{"formula": "Co2PtPdSi2", "sg": "P-4m2", "xc": "DFT-PBEsol", "conventional cell volume [Å³]": 80.73, "number of formula units Z": 1}
{"formula": "orthorhombic SmCoGe2", "sg": "Cmcm", "xc": "DFT-r2SCAN", "unit cell volume (Z = 4) [Å³]": 288.0}
{"formula": "monoclinic Pd2AsTe", "sg": "P21/c", "xc": "r2SCAN+D3(BJ)", "volume of the unit cell (16 atoms) [Å³]": 308.4}
{"formula": "C5H6N2O5", "sg": "P-1", "xc": "r2SCAN+rVV10", "conventional cell volume (Z = 2) [Å³]": 316.7}
{"formula": "rhombohedral CdZn4S2Te3", "sg": "R3m", "xc": "MACE-MPA-0+D3(BJ) (machine-learned potential)", "cell volume (hexagonal axes, 30 atoms) [Å³]": 778.0}
{"formula": "V6BiN2", "sg": "P312", "xc": "PET-OMAD-S (machine-learned potential)", "unit cell volume [Å³]": 120.2, "number of formula units Z": 1}
{"formula": "monoclinic LiSrAcS3", "sg": "P21/m", "xc": "r2SCAN+rVV10", "cell volume V [Å³]": 314.0, "number of formula units Z": 2}
{"formula": "Pd2SnSi", "sg": "Pmn21", "xc": "PET-MAD-S 1.6 (machine-learned potential)", "volume of the conventional unit cell (8 atoms) [Å³]": 136.8, "volume per atom [Å³]": 17.09}
{"formula": "alpha-nitrogen", "sg": "Pa-3", "xc": "MACE-MPA-0+D3(BJ) (machine-learned potential)", "unit-cell volume [Å³]": 183.8, "number of atoms in the cell": 8}
{"formula": "NbTi4Mo5", "sg": "P4/mmm", "xc": "GAM", "unit cell volume (10 atoms) [Å³]": 161.5}
{"formula": "cubic AsTe", "sg": "Fm-3m", "xc": "revTPSS", "unit cell volume (Z = 4) [Å³]": 202.6, "volume per atom [Å³]": 25.32}
{"formula": "orthorhombic Ca2Zn2Sn3", "sg": "Cmcm", "xc": "DFT-r2SCAN", "unit-cell volume [Å³]": 696.6, "number of formula units Z": 4}
{"formula": "hexagonal KSnAs", "sg": "P63mc", "xc": "optB86b-vdW", "unit cell volume [Å³]": 189.8, "number of formula units Z": 2}
{"formula": "monoclinic SrCaIn4Sb2As2", "sg": "P21/m", "xc": "HSE06+D3", "conventional cell volume [Å³]": 547.8, "number of atoms in the cell": 20, "volume per atom [Å³]": 27.39}
{"formula": "cubic Ru2Si", "sg": "Fm-3m", "xc": "DFT-r2SCAN", "volume of the conventional unit cell [Å³]": 174.8, "number of atoms in the cell": 12}
{"formula": "triclinic CsCa7W8O31F", "sg": "P1", "xc": "r2SCANh", "cell volume (Z = 1) [Å³]": 654.7}